Compound & Space group & Method & Result \\
\hline
Ga$_2$S$_3$ & R$\bar{3}$ & r²SCAN & volume of the unit cell (hexagonal axes, Z = 6) 562.2 Å³ \\
Sc$_2$N & R$\bar{3}$m & r²SCAN & volume of the unit cell (hexagonal axes, Z = 3) 143.6 Å³ \\
CuAgCoBr4 & I-4 & PBE0 & volume of the unit cell (Z = 2) 411.0 Å³ \\
LaZnHfAs$_3$ & P2$_1$/m & HSE03 & volume of the unit cell 275.8 Å³; number of atoms in the cell 12 \\
HgZnSe$_2$ & P3m1 & GGA-PBE & volume of the unit cell 108.4 Å³; number of formula units Z 1 \\
K2MgZrO4 & F-43m & MACE-MPA-0 (machine-learned potential) & volume of the unit cell 733.5 Å³; number of atoms in the cell 32 \\
VSiO$_3$ & R$\bar{3}$ & r2SCAN+U & volume of the unit cell (hexagonal axes) 274.5 Å³; number of formula units Z 6; volume per atom 9.150 Å³ \\
ordered SrNi$_2$Sb$_{1.5}$As$_{0.5}$ & P$\bar{4}$m2 & r²SCAN & volume of the unit cell 198.6 Å³; number of atoms in the cell 10 \\
NaTaSi2P4 & R3m & r2SCAN+rVV10 & volume of the unit cell (hexagonal axes, Z = 3) 446.2 Å³; volume per atom 18.59 Å³ \\
AlIn$_3$O$_6$ & R3 & PET-OMat-S (machine-learned potential) & volume of the unit cell (hexagonal axes) 359.0 Å³; number of formula units Z 3; volume per atom 11.97 Å³ \\
HgBe3S2Te2 & P3m1 & PET-OMat-S (machine-learned potential) & volume of the unit cell (Z = 2) 344.1 Å³ \\
FeAlB & Pmma & r²SCAN & volume of the unit cell 174.6 Å³; number of atoms in the cell 18 \\
LiSnN & P6$_3$mc & HSE06+D3 & volume of the unit cell 84.18 Å³; number of atoms in the cell 6; volume per atom 14.03 Å³ \\
wurtzite ZnTe & P63mc & GGA-PBEsol & volume of the unit cell 111.0 Å³; number of atoms in the cell 4 \\
ZrTl2 & I41/amd & GGA-PBEsol & volume of the unit cell 549.0 Å³; number of atoms in the cell 24; volume per atom 22.88 Å³ \\
CaIr2H4 & I41/a & r²SCAN & volume of the unit cell 269.6 Å³; number of atoms in the cell 28; volume per atom 9.630 Å³ \\